Computed values

We ran r2SCAN on tetragonal Ca₂Au₄Al₃Ge in No. 115 and found that its reflectance (450 nm) is 60 %, its reflectance (550 nm) is 71 %, its reflectance (633 nm) is 75 % and its reflectance (650 nm) is 75 %.
We ran r2SCAN on orthorhombic VMo₁₁ in No. 71 and found that its interband ε2 (3 eV) is 24 and its interband ε2 (5 eV) is 18.
We ran HISS on orthorhombic CdSnPAs in No. 24 (biaxial ε_∥ = -2%, (100) plane) and found that its computed smallest direct gap is 1.195 eV, its energy relative to the unstrained cell is 6.197 meV/atom and its mean in-plane stress, positive in tension is -1.923 GPa.
We ran r2SCAN+rVV10 shifted to the HSE06 gap on monoclinic C₁₀H₆B₂N₄F₄ in No. 12 and found that its refractive index at 589 nm (at 51° from c) is 1.47, its refractive index at 589 nm (along b) is 1.72 and its refractive index at 589 nm (at 38° from a) is 2.07.